First-principles data

Within DFT-r2SCAN, orthorhombic Pt1 Sb2 (space group Pnnm) is found to have a CIE L* of 79, an a* (CIELAB colour) of 0.00, a CIELAB b* of -3 and a C* of 3. Within DFT-r2SCAN, tetragonal Pd1 Rh1 Zn6 (space group P4/mmm) is found to have a closest Rh–Zn contact distance of 2.67 Å, a shortest Zn–Zn distance of 2.67 Å and a closest Pd–Zn contact distance of 2.68 Å. The (110) surface of La8AgCu2 (space group C2/m) (14.9 Å film) was studied in N12, where its D(E) averaged from about 0.2 eV below to about 0.2 eV above E_F equals 1.510 states/eV per atom. trigonal Al3 As1 P1 Sb1 (space group P3m1) was studied in PET-OMAD-S+D3(BJ) (machine-learned potential), where its formation enthalpy equals -0.25 eV per atom. orthorhombic F4 Ni1 Sr1 (space group Cmc2_1) was studied in r²SCAN+U, where its valence-band separation E_v1 − E_v2 within the VBM spin channel equals 0.00 eV. SmCoSi (space group P4/nmm) was studied in DFT-r2SCAN, where its second-order elastic constant C11 equals 176 GPa, its second-order elastic constant C12 equals 25.1 GPa, its second-order elastic constant C13 equals 61.4 GPa, its second-order elastic constant C33 equals 90.7 GPa, its second-order elastic constant C44 equals 40.1 GPa and its second-order elastic constant C66 equals 92.7 GPa. monoclinic Au1 F1 (space group P2_1/m) was studied in r²SCAN+rVV10, where its electron occupation of the 5d subshell per gold atom equals 9.4, its centre of gravity of the occupied Au 5d states with respect to the Fermi energy equals -3.85 eV, its electron occupation of the 2p subshell per fluorine atom equals 5.6 and its centre of gravity of the occupied F 2p states with respect to the Fermi energy equals -4.65 eV. Within DFT-r2SCAN, orthorhombic Ag2 Ba1 P4 (space group Fddd) is found to have a Drude plasma frequency of 1.43 eV, an rms Fermi velocity ⟨v_F²⟩^(1/2) of 4.66 ×10⁵ m/s, a λ × ρ_0 of 115 ×10⁻¹⁶ Ω m², a ħω_p,min of 1.31 eV, a Drude plasma energy (maximum over directions) of 1.56 eV and a ρ × λ (best axis) of 101 ×10⁻¹⁶ Ω m². hexagonal Cu2 Y1 (space group P6/mmm) was studied in DFT-r2SCAN, where its energy width ΔE of the hyperbolic window equals 0.00 eV and its average interband ε₂ between 800 and 2500 nm equals 44. Within r²SCAN + spin-orbit coupling, mobile holes (h⁺) in triclinic Bi2 La4 O9 (space group P1) is found to have a maximum PF/τ at 300 K of 7.2 ×10¹⁰ W/(m K² s), a maximum PF/τ at 600 K of 11 ×10¹⁰ W/(m K² s) and a maximum PF/τ at 900 K of 13 ×10¹⁰ W/(m K² s). tetragonal Dy4 O7 S3 Si2 (space group I4_1/amd) was studied in DFT-HSE06 (remark: 4f levels left out), where its calculated bandgap equals 3.61 eV. Within r²SCAN+rVV10, a dilute Cu impurity in zinc-blende HgSe (space group F-43m) (remark: it replaces Hg) is found to have a dissolution energy at saturation of 0.33 eV and a solute misfit volume of -23.5 Å³ per solute atom. Within DFT-r2SCAN, Mg2WRh5B2 (space group P4/mbm) is found to have a g(E_F) of 0.32 per eV per atom. monoclinic S3 Sc2 (space group C2/c) was studied in r²SCAN + spin-orbit coupling, where its undoped Seebeck coefficient α at 900 K (scattering rate ∝ DOS) equals -342 μV/K. Within DFT-r2SCAN, triclinic La1 Na1 O8 S2 (space group P-1) is found to have an unsigned quadrupole coupling constant (QCC) of La of 15.9 MHz and a highest nuclear quadrupole resonance frequency of lanthanum of 3.10 MHz. C13H9ClF5N (space group Pc) was studied in r²SCAN+rVV10, where its m_e* at 5° from c equals 1.4 mₑ, its electron mass parallel to the b-axis equals 1.4 mₑ and its effective mass of electrons at an angle of 5° to the normal of the (100) plane equals 6.4 mₑ. Zn2AlCr3Se8 (space group R-3m) was studied in DFT-r2SCAN, where its Zn phonon band center equals 143 cm-1, its Al phonon band center equals 263 cm-1, its Cr phonon band center equals 229 cm-1 and its Se phonon band center equals 163 cm-1. orthorhombic Ge1 Pt1 Se1 (space group Pca2_1) (absolute temperature 600 K) was studied in DFT-r2SCAN, where its κ_L,a equals 7.6 W/m-K, its lattice thermal conductivity along the b axis equals 6.0 W/m-K and its κ_L,c equals 8.3 W/m-K. Ru was studied in PET-MAD, Reuss's bound at 300 K, on a structure that the potential relaxed and DFT didn't, where its incompressibility equals 255 GPa. Experiment gives it a bulk modulus of 320.8 GPa (hcp). Conduction electrons in monoclinic C10H24BrN2NaO5 (space group C2) was studied in HSE06 + spin-orbit coupling, where its Seebeck coefficient S at T = 300 K and doping concentration 1e+18 cm⁻³ equals -510 μV/K, its Seebeck coefficient S at T = 300 K and doping concentration 1e+19 cm⁻³ equals -316 μV/K, its Seebeck coefficient S at T = 300 K and doping concentration 1e+20 cm⁻³ equals -158 μV/K and its Seebeck coefficient S at T = 300 K and doping concentration 1e+21 cm⁻³ equals -89 μV/K. Within r²SCAN+rVV10, amorphous Si18Te8Se74 (at.%) (remark: a learned potential made the glass) is found to have a mass density ρ_m of 3.943 g/cc, a Young's modulus (Y) of 13.019 GPa, a mean number of nearest neighbours of 2.373, a mean bond distance of 2.350 Å and a per-atom formation energy of -0.179 eV per atom. Within DFT-r2SCAN, monoclinic Cr5 Rb1 S8 (space group C2/m) is found to have a phonon free energy at 50 K of 44 meV/atom, a phonon free energy at 100 K of 42 meV/atom, a phonon free energy at 200 K of 29 meV/atom, a phonon free energy at 298 K of 7 meV/atom, a phonon free energy at 600 K of -102 meV/atom and a phonon free energy at 1000 K of -304 meV/atom. rhombohedral C2 Ti2 W1 (space group R3m) was studied in DFT-r2SCAN, where its D(E) averaged from about 0.2 eV below to about 0.2 eV above E_F equals 0.245 states/eV per atom. Within DFT-r2SCAN, monoclinic Bi1 Cl3 K1 N1 O3 (space group P2_1/c) is found to have a second-order elastic constant C44 of 10.4 GPa, a second-order elastic constant C55 of 6.6 GPa, a second-order elastic constant C66 of 10.1 GPa, a second-order elastic constant C15 of 2.9 GPa, a second-order elastic constant C25 of -0.5 GPa and a second-order elastic constant C35 of -0.2 GPa. Within r²SCAN + spin-orbit coupling, SrY2Te4 (space group P2/m) is found to have a spin-orbit splitting energy Δ_0 of the valence band of 0.86 eV, a spin-splitting energy ΔE (VB) of 0.00 meV, a k-linear spin-splitting coefficient of the valence band of 0.00 eV Å, a conduction-band spin splitting Δ_c of 0.00 meV and a conduction band spin splitting parameter α_c of 0.00 eV Å. Within DFT-r2SCAN, cubic Rh1 Ru1 Y2 (space group Fm-3m) is found to have a closest Y–Rh contact distance of 2.95 Å and a closest Y–Ru contact distance of 2.95 Å. Within DFT-HSE06, C2H3ClCu2N4S (space group C2/c) is found to have a calculated E_g^dir of 3.88 eV and a calculated E_g^SOC of 3.80 eV. Within DFT-r2SCAN, orthorhombic B1 Nb1 W1 (space group Cmcm) is found to have a Drude plasma frequency of 4.52 eV, an rms Fermi velocity ⟨v_F²⟩^(1/2) of 5.87 ×10⁵ m/s, a λ × ρ_0 of 15.4 ×10⁻¹⁶ Ω m², a ħω_p,min of 4.40 eV, a Drude plasma energy (maximum over directions) of 4.75 eV and a ρ × λ (best axis) of 13.8 ×10⁻¹⁶ Ω m². Within GFN1-xTB (tight binding), SnSiGe2 (space group P3m1) (+4.5% uniaxial strain along [1-100]) is found to have a strain energy of 11.43 meV/atom and an applied uniaxial stress (σ > 0 for tension) of 3.242 GPa. Within DFT-PBEsol, Sr2AgBi (space group P4/mmm) (started as P4/mmm (form 2)) is found to have a cell volume per atom of 31.1 Å3/atom. A Sb vacancy in orthorhombic As1 Sb1 Se3 (space group Pnma) (growth conditions giving the lowest defect formation energy) was studied in r²SCAN+rVV10 with HSE06 band edges (remark: further charges may be stable), where its E_form at the VBM (q = +1) equals 0.54 eV, its E_form at the VBM (q = -1) equals 1.28 eV and its E_form at the VBM (q = -3) equals 1.88 eV. tetragonal Hg1 S4 Si1 Tl2 (space group I-42m) was studied in r²SCAN+rVV10, where its electron occupation of the 3p subshell per sulfur atom equals 4.7 and its band center ε_3p − E_VBM of occupied S states equals -2.43 eV.